Computed values

Crystal & Symmetry & Case & Method & Remark & Result \\
\hline
I₄BrCl & C2, no. 5 & - & rVV10 & - & hole conductivity effective mass (directional harmonic mean) 0.678 m₀; frequency of the highest optical mode at Γ in the computed cell 225.5 cm-1 \\
CsSe₃ & P1̄, no. 2 & keeping the CsS₃ lattice & DFT (PBEsol) & - & hole conductivity effective mass (directional harmonic mean) 1.190 m₀ \\
Ba₃Ga₂O₆ & I4/mmm, no. 139 & - & DFT (PBEsol) & - & hole conductivity effective mass (directional harmonic mean) 1.152 m₀; isotropic shear modulus μ (Hill approximation) 48.35 GPa; VRH-averaged elastic modulus E 126.1 GPa; stiffness matrix element C11 155.9 GPa; stiffness matrix element C12 115.9 GPa \\
Kr & Fm3̄m, no. 225 & - & HSE06+D3 & doubtful & hole conductivity effective mass (directional harmonic mean) 2.826 m₀ \\
AlNF & C2/m, no. 12 & keeping the InNF lattice & optB86b-vdW & - & hole conductivity effective mass (directional harmonic mean) 0.899 m₀ \\
CsAgTe & P6̄m2, no. 187 & - & DFT (PBEsol) & - & hole conductivity effective mass (directional harmonic mean) 0.237 m₀; isotropic shear modulus μ (Hill approximation) 14.57 GPa; VRH-averaged elastic modulus E 37.02 GPa; stiffness matrix element C11 66.07 GPa; stiffness matrix element C12 31.90 GPa \\
MgZrN₂ & I4₁/amd, no. 141 & - & DFT-LDA & - & hole conductivity effective mass (directional harmonic mean) 0.433 m₀; isotropic shear modulus μ (Hill approximation) 148.3 GPa; VRH-averaged elastic modulus E 359.6 GPa; stiffness matrix element C11 439.7 GPa; stiffness matrix element C12 127.2 GPa \\
HfO2 & Pa-3 & - & WC & doubtful & hole conductivity effective mass (directional harmonic mean) 1.062 m₀ \\
CdCoS₂ & P4̄m2, no. 115 & - & r2SCAN+rVV10 & not the ground state & hole conductivity effective mass (directional harmonic mean) 1.019 m₀; largest on-site spin moment 2.548 μB \\
ordered Ba₀.₅Sr₀.₅Sc₂S₂Se₂ & C222, no. 21 & - & vdW-DF3-opt1 & - & hole conductivity effective mass (directional harmonic mean) 1.633 m₀ \\
CsNaMgO2 & C2/c & - & r2SCAN+D3(BJ)-ATM & - & hole conductivity effective mass (directional harmonic mean) 3.084 m₀; frequency of the highest optical mode at Γ in the computed cell 554.4 cm-1 \\
CsRbLi2I4 & Imm2 & - & r2SCAN+D3(BJ)-ATM & doubtful & hole conductivity effective mass (directional harmonic mean) 0.993 m₀ \\
Cs₂MnBr₄ & I4/mmm, no. 139 & - & r2SCAN+rVV10 & not the ground state & hole conductivity effective mass (directional harmonic mean) 0.523 m₀; largest on-site spin moment 4.628 μB \\
Sr₂AuO₂Br & R3̄m, no. 166 & - & DFT (PBEsol) & doubtful & hole conductivity effective mass (directional harmonic mean) 5.763 m₀ \\
CsNa₄CuO₂Se & P4/mmm, no. 123 & - & r2SCAN meta-GGA & - & hole conductivity effective mass (directional harmonic mean) 0.803 m₀ \\
Na₂SiMoN₄ & I4̄, no. 82 & - & HISS & doubtful & hole conductivity effective mass (directional harmonic mean) 1.958 m₀ \\
RbB₃S₅ & P1, no. 1 & - & DFT (PBEsol) & doubtful & hole conductivity effective mass (directional harmonic mean) 2.424 m₀ \\
ordered NaBeAs₀.₂₅P₀.₇₅ & I4mm, no. 107 & - & r2SCAN-L & - & hole conductivity effective mass (directional harmonic mean) 0.389 m₀; E_mix (ref. NaBeP and NaBeAs, both P4/nmm) 1.975 meV per atom \\
PbCd3S4 & Pm & +0.75% biaxial strain in the (001) plane & r2SCAN meta-GGA & - & hole conductivity effective mass (directional harmonic mean) 0.888 m₀; strain energy 0.550 meV per atom; average in-plane stress (σ_xx + σ_yy)/2 (tensile > 0) 0.477 GPa \\
SiCO₄ & P1, no. 1 & - & HSE06 hybrid DFT & doubtful & hole conductivity effective mass (directional harmonic mean) 3.794 m₀ \\
AgCuBi₂O₂S₂ & P4̄m2, no. 115 & - & rev-vdW-DF2 & - & hole conductivity effective mass (directional harmonic mean) 0.555 m₀; median optical transition energy 3.936 eV \\
KAg₃ZrSe₂S₂ & Cmm2, no. 35 & (001) in-plane biaxial strain of +3%, no out-of-plane cell relaxation & r2SCAN meta-GGA & - & hole conductivity effective mass (directional harmonic mean) 0.828 m₀; strain energy 10.58 meV per atom; average in-plane stress (σ_xx + σ_yy)/2 (tensile > 0) 1.924 GPa \\
BeZnCd₄Te₆ & Cm, no. 8 & - & r2SCAN meta-GGA & - & hole conductivity effective mass (directional harmonic mean) 0.284 m₀ \\
AgHgPS₂O₂ & C2, no. 5 & - & WC & - & hole conductivity effective mass (directional harmonic mean) 0.936 m₀ \\